First-principles data

- CoPdNi₄ (space group P3m1): EAM (force field) volume of the conventional unit cell 70.55 Å³, number of atoms in the cell 6
- Zr₃FeB₅ (space group Amm2): DFT (PBE) volume of the conventional unit cell 200.7 Å³, number of atoms in the cell 18, volume per atom 11.15 Å³
- CuAu-ordered In₀.₅Ga₀.₅P: PET-OMAD-S+D3(BJ) (machine-learned potential) volume of the conventional unit cell 88.14 Å³, number of atoms in the cell 4
- α-germanium monosulfide: r2SCAN+rVV10 volume of the conventional unit cell 168.0 Å³, number of atoms in the cell 8, volume per atom 21.00 Å³